Q: What does DFT-r2SCAN give for Ti4AuInC2 (space group P-6m2)?
A: The bulk modulus is 152 GPa.

Q: What does DFT-HSE06 give for Cs3TaO4 (space group Pnma)?
A: The calculated least direct gap is 5.04 eV, the calculated band gap with spin-orbit coupling is 5.04 eV, the density is 5.21 g/cm³ and the energy above competing phases is -121 meV/atom.

Q: What does DFT-r2SCAN give for double perovskite Sr2CdWO6 (space group P2_1/c)?
A: The mean phonon frequency (Sr) is 131 cm-1, the mean phonon frequency (Cd) is 140 cm-1, the mean phonon frequency (W) is 190 cm-1 and the mean phonon frequency (O) is 405 cm-1.

Q: What does HSE06+SOC give for electrons in the conduction band of Ag2CdSiTe3S (space group Cm)?
A: The Seebeck coefficient at 300 K (doping 1e+18 per cm³) is -256 μV/K, the Seebeck coefficient at 300 K (doping 1e+19 per cm³) is -96 μV/K and the Seebeck coefficient at 300 K (doping 1e+20 per cm³) is -47 μV/K.

Task: estimate the PET-OMAD-S (machine-learned potential) result for Hf2RhAu (space group P4/mmm) (remark: doubtful: it relaxed to a cell whose proportions differ from the given one's by over 8%).
Answer: shear modulus (Hill average) 32.51 GPa, Young's modulus (Hill average) 91.05 GPa, elastic constant C11 168.9 GPa, elastic constant C12 126.9 GPa, elastic constant C13 154.3 GPa and elastic constant C33 209.8 GPa

Q: What does vdW-DF-C09 give for ordered CdS0.75Se0.25 (space group I4/mmm)?
A: The volume is 20 Å³/atom.

Task: estimate the GW (G0W0 from HSE06) result for BaSnBiTaO6 (space group Cm).
Answer: calculated smallest direct gap 4.202 eV

Task: estimate the r2SCAN+SOC result for holes in BaP3 (space group P21/c).
Answer: Seebeck coefficient at 600 K (doping 1e+18 per cm³) 727 μV/K, Seebeck coefficient at 600 K (doping 1e+19 per cm³) 529 μV/K, Seebeck coefficient at 600 K (doping 1e+20 per cm³) 332 μV/K and Seebeck coefficient at 600 K (doping 1e+21 per cm³) 141 μV/K

Q: What does DFT-r2SCAN give for Al with Fe in solid solution (600 K)?
A: The free energy of segregation to grain boundaries is -0.329 eV, the segregation energy at the deepest site is -0.720 eV and the volume added per dissolved atom is -7.77 Å³.

Q: What does DFT-r2SCAN give for CdVO3Cl (space group Pnma) (at T = 300 K)?
A: The lattice thermal conductivity within one 100 nm grain (a) is 0.68 W/(m K), the lattice thermal conductivity within one 100 nm grain (b) is 3.2 W/(m K) and the lattice thermal conductivity within one 100 nm grain (c) is 1.2 W/(m K).

Task: estimate the r2SCAN with the coupling to phonons result for Y8C3O (space group R-3m).
Answer: Sommerfeld coefficient γ in r2SCAN, with any correction for spin-orbit coupling 18.66 mJ/(mol K²)

Q: What does PET-OMAD-S (machine-learned potential) give for La2AgSi2 (space group C2/m)?
A: The volume is 23 Å³/atom.

Task: estimate the r2SCAN+U result for MnO(SeO4) (space group C2/c).
Answer: percent change of axes for 1 percent of volume (a) 0.61, percent change of axes for 1 percent of volume (b) 0.26 and percent change of axes for 1 percent of volume (c) 0.24

Q: What does DFT-r2SCAN give for La2YCoSn (space group P4/mmm)?
A: The resistivity times mean free path along worst axis is 22.3 ×10⁻¹⁶ Ω m².

Task: estimate the PET-OMat-S (machine-learned potential) result for ordered Cd0.75Zn0.25S0.75Te0.25 (space group P3m1) ((0001)-plane biaxial strain: +3%).
Answer: lowest optical phonon at the zone centre (negative if imaginary) 28.26 cm⁻¹

Task: estimate the DFT-HSE06 result for Fr3Ag2F6 (space group I4/mmm).
Answer: calculated band gap 0.0 eV